Simulation summary

1. Hf₂AlN MAX phase [P6₃/mmc, no. 194]: DFT-HSE06 unit cell volume (8 atoms) 125.3 Å³
2. ScInGe₂O₇ [C2, no. 5]: DFT-PBE conventional cell volume (Z = 2) 289.8 Å³
3. CsIBr₂ [Pnma, no. 62]: r2SCAN+rVV10 cell volume V (16 atoms) 632.6 Å³
4. CaBe₂As₂ [P-3m1, no. 164]: DFT-r2SCAN cell volume (Z = 1) 88.59 Å³
5. ordered Ba₀.₅Ca₀.₅S [R-3m, no. 166]: DFT-r2SCAN unit cell volume (hexagonal axes) 334.3 Å³, number of atoms in the cell 12
6. La₅Se₄S₄ [I-4, no. 82]: r2SCAN+rVV10 volume of the conventional unit cell 697.8 Å³, number of formula units Z 2
7. ordered Sn₀.₄Si₀.₂Ge₀.₄ [R3m, no. 160]: revTPSS conventional cell volume (hexagonal axes) 813.1 Å³, number of atoms in the cell 30
8. ordered Mg₀.₄Cd₀.₆Se₀.₆Te₀.₄ [R3m, no. 160]: DFT-r2SCAN volume of the unit cell (hexagonal axes) 912.3 Å³, number of atoms in the cell 30
9. Zr₅Ru₄In [P4/mmm, no. 123]: PET-OMAD-S (machine-learned potential) cell volume V 179.0 Å³, number of atoms in the cell 10
10. RbLiIrCl6 [P-31m]: DFT-r2SCAN unit-cell volume 461.7 Å³, number of atoms in the cell 18
11. CsLaZnTe₃ [Cmcm, no. 63]: DFT-r2SCAN cell volume 953.5 Å³, number of formula units Z 4
12. LuTaO₄ [P-4m2, no. 115]: MACE-MPA-0 (machine-learned potential) unit cell volume 66.98 Å³, number of atoms in the cell 6
13. CsHgSbTe₃ [P2₁/m, no. 11]: r2SCAN+rVV10 cell volume V 454.3 Å³, number of atoms in the cell 12
14. Y₄GePTe₂ [P2/m, no. 10]: DFT-r2SCAN unit cell volume (Z = 1) 214.5 Å³
15. Sc2PtSi [Amm2]: DFT-r2SCAN unit cell volume 148.7 Å³, number of formula units Z 2, volume per atom 18.59 Å³
16. MgHg₄STe₂Se₂ [Pm, no. 6]: DFT-r2SCAN volume of the unit cell 613.0 Å³, number of formula units Z 2
17. ZrBr₂I₂ [C2/c, no. 15]: PET-OMat-S+D3(BJ) (machine-learned potential) unit cell volume 721.1 Å³, number of atoms in the cell 20
18. V₃Te₂ [I4/mmm, no. 139]: r2SCAN+rVV10 volume of the conventional unit cell 198.3 Å³, number of atoms in the cell 10
19. Ga₂BiP [I-42d, no. 122]: r2SCAN+rVV10 conventional cell volume (Z = 4) 400.0 Å³
20. SnGe₂C [P3m1, no. 156]: rev-vdW-DF2 unit cell volume (8 atoms) 171.6 Å³
21. cubic RbCdCl₃ [Pm-3m, no. 221]: PET-OMAD-S (machine-learned potential) unit-cell volume (Z = 1) 138.5 Å³, volume per atom 27.69 Å³
22. MnRh₂WO₈ [Cmmm, no. 65]: DFT-r2SCAN cell volume V (24 atoms) 252.2 Å³
23. Fr9Bi2Sb [Immm]: DFT-HSE06 unit cell volume (Z = 2) 1316 Å³, volume per atom 54.84 Å³
24. ordered Si₀.₅Sn₀.₅ [Cm, no. 8]: DFT-PBEsol conventional cell volume (20 atoms) 534.7 Å³
25. corundum-type V₂O₃: rev-vdW-DF2 volume of the unit cell (hexagonal axes) 290.1 Å³, number of formula units Z 6, volume per atom 9.670 Å³
26. HfTi3O8 [C2/m]: DFT-PBEsol cell volume V 260.5 Å³, number of formula units Z 2, volume per atom 10.85 Å³
27. KLiAuAs [R3m, no. 160]: DFT-r2SCAN volume of the unit cell (hexagonal axes, 12 atoms) 301.6 Å³
28. CaCuP [P6₃/mmc, no. 194]: r2SCAN+rVV10 unit cell volume 108.7 Å³, number of formula units Z 2
29. ScIrGa [P-62m, no. 189]: DFT-r2SCAN cell volume 152.6 Å³, number of formula units Z 3, volume per atom 16.96 Å³
30. VMoO₅ [P4/n, no. 85]: DFT-r2SCAN unit cell volume (Z = 2) 184.4 Å³
31. InBNSb [R3m, no. 160]: DFT-r2SCAN volume of the unit cell (hexagonal axes, Z = 3) 207.9 Å³
32. InB₃N₄ [P-43m, no. 215]: PET-OMAD-S (machine-learned potential) unit-cell volume 63.95 Å³, number of atoms in the cell 8